Q: What does r²SCAN give for YMgPt2Al2 [P-3m1]?
A: The formation energy per atom is -1.05 eV/atom.

Task: estimate the r²SCAN result for CoZr4S8 [C2/m].
Answer: shear modulus G 38.3 GPa, Young's modulus of elasticity 94.7 GPa, Poisson's ratio 0.24, density ρ 4.24 g/cm^3, inverse volume compressibility 58.3 GPa and AU 0.96

Task: estimate the r²SCAN with HSE06 band edges result for H_i in Ag2TeS3 [Cc] (remark: further charges may be stable).
Answer: zero-phonon line energy E_ZPL for capture of a hole by the defect with charge -1 1.34 eV, reorganisation energy λ for hole capture by a centre of charge -1 0.34 eV, average phonon energy for hole capture in charge state -1 23 meV, classical hole capture barrier (q = -1) 0.75 eV, free-to-bound emission peak (radiative hole capture, initial q = -1) 1.01 eV and 300 K emission peak width (FWHM) for capture of a VBM hole by the -1 charge state 0.32 eV

Task: estimate the r²SCAN result for CaAgAsO4 [I-4].
Answer: ΔE_hull 110 meV atom⁻¹, energy of cohesion 4.47 eV/atom and density ρ 3.84 g/cm^3

Task: estimate the r²SCAN result for LiTl2PdF6 [I4/mmm].
Answer: ΔE_hull 47 meV atom⁻¹, energy of cohesion 3.54 eV/atom, density ρ 7.33 g/cm^3 and heat of formation with spin-orbit effects included -1.995 eV/atom

Q: What does r²SCAN give for the (311) surface of NaInPb2 [P4/mmm]?
A: The work function φ is 3.36 eV.

Q: What does r²SCAN + spin-orbit coupling give for p-type carriers in ZnAl2TeSe3 [P1]?
A: The Seebeck coefficient at 900 K and a carrier concentration of 1e+18 cm⁻³ is 735 μV/K, the Seebeck coefficient at 900 K and a carrier concentration of 1e+19 cm⁻³ is 537 μV/K, the Seebeck coefficient at 900 K and a carrier concentration of 1e+20 cm⁻³ is 340 μV/K and the Seebeck coefficient at 900 K and a carrier concentration of 1e+21 cm⁻³ is 151 μV/K.

Q: What does r²SCAN give for Ti4Fe2O [Fd-3m]?
A: The Re εr at 633 nm wavelength is 2.9 and the optical dielectric constant (imaginary part, 633 nm) is 21.